Q: What does r²SCAN give for Sc$_2$Ru$_3$Sn (#164)?
A: The elastic constant (C11) is 270 GPa, the elastic constant (C12) is 120 GPa, the elastic constant (C13) is 121 GPa, the elastic constant (C33) is 291 GPa, the elastic constant (C44) is 81.2 GPa and the elastic constant (C14) is 4.9 GPa.